Calculated properties

Tl$_2$Te$_3$O$_7$ in P-1, No. 2 by r2SCAN with the gap of HSE06, with independent particles -> film extinction coefficient at 193 nm 1.38, index of refraction of the film at 193 nm 2.19
Ba-Pd-Al compound BaPd$_2$Al$_5$ in P4mm, No. 99 by r2SCAN, with independent particles -> film extinction coefficient at 193 nm 1.64, index of refraction of the film at 193 nm 0.97, thickness giving an optical density (OD) of 3 at a wavelength of 193 nm 69 nm